Simulation summary

Task: estimate the r2SCAN result for Ca2YAg3 (space group P4/mmm).
Answer: reflectivity at 450 nm 43 %, reflectivity at 550 nm 54 %, reflectivity at 633 nm 55 % and reflectivity at 650 nm 58 %

Q: What does HISS give for a neutral Ge vacancy (site 11 of 14) in SnGe7 (space group Pm) (32-atom cell)?
A: The DOS within ~0.4 eV of E_F is 0.118 states/eV per atom.